Simulation summary

When triclinic C14H12MnN2O4S (P-1) is calculated with r²SCAN+rVV10, the Curie–Weiss temperature is -62 K.
When orthorhombic KGdCO3F2 (Fddd) is calculated with DFT (r2SCAN), the Curie–Weiss temperature is 0.070 K.
When NaCoTiSe3 (P21/m) is calculated with DFT (r2SCAN), the Curie–Weiss temperature is -284 K.
We ran r²SCAN+U on ZnCr2O4 (Fd-3m) and found that its Curie–Weiss temperature is -141 K. As measured, it has a Curie-Weiss temperature of -392 K (spinel).